First-principles data

| Crystal | Space group | System | Method | Remark | Result |
|---|---|---|---|---|---|
| B2 TiNi | Pm-3m | - | PBEsol+DMFT | - | electronic heat capacity coefficient γ 7.946 mJ/(mol K²) |
| orthorhombic Sc2Zn5Sn | Cmcm | - | r2SCAN | - | energy above hull 12 meV/atom; cohesive energy 2.71 eV/atom; states at Fermi level 0.35 per eV per atom; unenhanced Sommerfeld coefficient 6.64 mJ/(mol K²); density 6.25 g/cm³; formation energy with spin-orbit coupling -0.374 eV/atom |
| orthorhombic Sc3AlO6 | Cmc21 | - | r2SCAN | - | isochoric heat capacity (50 K) 12 J/(mol K); isochoric heat capacity (100 K) 55 J/(mol K); isochoric heat capacity (200 K) 136 J/(mol K); isochoric heat capacity (298 K) 181 J/(mol K); isochoric heat capacity (600 K) 228 J/(mol K); isochoric heat capacity (1000 K) 241 J/(mol K) |
| tetragonal SrScRu2Ge2 | P4mm | - | PBEsol+DMFT | - | electronic heat capacity coefficient γ 8.586 mJ/(mol K²) |
| cubic WIrTiAl | F-43m | in the unit cell of NbIrTiAl | PBEsol+DMFT | - | electronic heat capacity coefficient γ 17.156 mJ/(mol K²) |
| tetragonal Ti2TaAl | P4/mmm | - | PBEsol+DMFT | - | electronic heat capacity coefficient γ 10.676 mJ/(mol K²) |
| rhombohedral Gd6MoO12 | R-3 | - | r2SCAN | - | vibrational entropy (50 K) 34 J/(mol K); vibrational entropy (100 K) 120 J/(mol K); vibrational entropy (200 K) 291 J/(mol K); vibrational entropy (298 K) 431 J/(mol K); vibrational entropy (600 K) 726 J/(mol K); vibrational entropy (1000 K) 958 J/(mol K) |
| La3MgCo8 | P3m1 | - | r2SCAN | - | energy above hull 131 meV/atom; cohesive energy 4.19 eV/atom; states at Fermi level 0.64 per eV per atom; unenhanced Sommerfeld coefficient 18.1 mJ/(mol K²); density 7.73 g/cm³ |
| monoclinic Eu2Sn3O8 | C2/m | - | r2SCAN | - | energy above hull 68 meV/atom; cohesive energy 5.14 eV/atom; states at Fermi level 0.46 per eV per atom; unenhanced Sommerfeld coefficient 14.0 mJ/(mol K²); density 6.79 g/cm³; formation energy with spin-orbit coupling -2.305 eV/atom |
| orthorhombic MnAl6 | - | -1.5% axial strain in the [001] direction | PBEsol+DMFT | - | electronic heat capacity coefficient γ 5.502 mJ/(mol K²) |
| rhombohedral MgSn4Te5 | R-3m | - | r²SCAN+rVV10 | - | isochoric heat capacity (50 K) 153 J/(mol K); isochoric heat capacity (100 K) 216 J/(mol K); isochoric heat capacity (200 K) 240 J/(mol K); isochoric heat capacity (298 K) 245 J/(mol K); isochoric heat capacity (600 K) 248 J/(mol K); isochoric heat capacity (1000 K) 249 J/(mol K) |
| NaHgSb | P63mc | - | r²SCAN+rVV10 | - | energy above hull 0.0 meV/atom; cohesive energy 1.90 eV/atom; states at Fermi level 0.04 per eV per atom; unenhanced Sommerfeld coefficient 0.27 mJ/(mol K²); density 7.47 g/cm³; formation energy with spin-orbit coupling -0.369 eV/atom |
| amorphous Ti0.42N0.36Zr0.22 | - | - | r2SCAN | a learned potential made the glass | vibrational entropy at 300 K 2.63 k_B per atom; zero-point energy 57.4 meV/atom |
| hexagonal LaCrSi3 | P63/mmc | - | r2SCAN | - | energy above hull 53 meV/atom; cohesive energy 4.76 eV/atom; states at Fermi level 0.32 per eV per atom; unenhanced Sommerfeld coefficient 3.80 mJ/(mol K²); density 5.11 g/cm³ |
| orthorhombic DyMnB4 | Pbam | - | r2SCAN | - | energy above hull 0.0 meV/atom; states at Fermi level 0.25 per eV per atom; unenhanced Sommerfeld coefficient 3.60 mJ/(mol K²); density 7.46 g/cm³; net moment without 4f moments 0.00 μB per formula unit |
| cubic Tb3Ir4Ge13 | Pm-3n | - | r2SCAN | 4f levels left out | energy above hull 59 meV/atom; states at Fermi level 0.34 per eV per atom; unenhanced Sommerfeld coefficient 16.0 mJ/(mol K²); density 10.01 g/cm³; formation energy with spin-orbit coupling -0.512 eV/atom |